Simulation summary

r²SCAN run on W₂P₃ in #12 finished: density = 9.83 g cm⁻³, decomposition energy (negative if stable) = 24 meV atom⁻¹, crystal binding energy relative to isolated atoms = 5.62 eV atom⁻¹, total DOS at the Fermi energy = 0.30 per eV per atom
r²SCAN run on LiAg₂₄Ca₇F₄₈ in #35 finished: density = 5.01 g cm⁻³, decomposition energy (negative if stable) = 68 meV atom⁻¹, crystal binding energy relative to isolated atoms = 3.61 eV atom⁻¹
r²SCAN run on NaCaN in #62 finished: density = 2.58 g cm⁻³, decomposition energy (negative if stable) = 91 meV atom⁻¹, crystal binding energy relative to isolated atoms = 3.13 eV atom⁻¹
GGA-PBEsol run on Ti₂FePd₉ in #123 finished: density = 10.71 g cm⁻³, average distance from each atom to its closest neighbor = 2.709 angstrom, lattice parameter along the a axis = 3.857 angstrom, unit-cell edge length c = 11.56 angstrom, average Pd-site bond length (12 nearest neighbors) = 2.727 angstrom
r²SCAN run on GdHO in #62 finished: density = 7.33 g cm⁻³, decomposition energy (negative if stable) = -38 meV atom⁻¹, crystal binding energy relative to isolated atoms = 5.47 eV atom⁻¹
r²SCAN run on Mn3GeC in Pm-3m finished: density = 6.48 g cm⁻³, decomposition energy (negative if stable) = 53 meV atom⁻¹, crystal binding energy relative to isolated atoms = 4.33 eV atom⁻¹, total DOS at the Fermi energy = 0.67 per eV per atom
r2SCAN+rVV10 run on Ti₂WGa in #123 finished: density = 9.26 g cm⁻³, decomposition energy (negative if stable) = 23 meV atom⁻¹, crystal binding energy relative to isolated atoms = 5.67 eV atom⁻¹, total DOS at the Fermi energy = 0.52 per eV per atom
r²SCAN run on AgAlTi₂O₆ in #12 finished: density = 4.97 g cm⁻³, crystal binding energy relative to isolated atoms = 6.11 eV atom⁻¹
r²SCAN run on CoPt₅ in #65 finished: density = 19.4 g cm⁻³
r2SCAN+rVV10 run on melt-quenched amorphous Si-Al-B-Zr-O (cation ratio Si:Al:B:Zr = 63:16:14:7) (remark: a learned potential made the glass) finished: density = 2.399 g cm⁻³, elastic modulus (E) = 56.198 GPa, mean cation coordination number = 3.923, mean bond length ⟨d⟩ = 1.647 angstrom, formation energy E_f = -2.970 eV atom⁻¹
r2SCAN+rVV10 run on melt-quenched amorphous germanium-antimony-tellurium-selenium (25 at.% Ge, 17 at.% Sb, 14 at.% Te and 44 at.% Se) (remark: a learned potential made the glass) finished: density = 4.98 g cm⁻³
r²SCAN run on In₄Ga₃AlP₈ in #115 finished: density = 4.279 g cm⁻³, average distance from each atom to its closest neighbor = 2.425 angstrom, lattice parameter along the a axis = 4.006 angstrom, unit-cell edge length c = 22.81 angstrom, average P-site bond length (4 nearest neighbors) = 2.460 angstrom
HSE run on Cs₃NaTe in #221 finished: density = 2.226 g cm⁻³, average distance from each atom to its closest neighbor = 4.021 angstrom, lattice parameter along the a axis = 7.427 angstrom, average Te-site bond length (6 nearest neighbors) = 3.714 angstrom
r2SCAN+U run on VSiO3 in Cmcm finished: density = 4.37 g cm⁻³, decomposition energy (negative if stable) = 314 meV atom⁻¹
r²SCAN run on CoSnGe in #26 finished: density = 7.72 g cm⁻³, decomposition energy (negative if stable) = 73 meV atom⁻¹, crystal binding energy relative to isolated atoms = 3.95 eV atom⁻¹, total DOS at the Fermi energy = 0.22 per eV per atom
r²SCAN run on CaCoN₃ in #51 finished: density = 3.37 g cm⁻³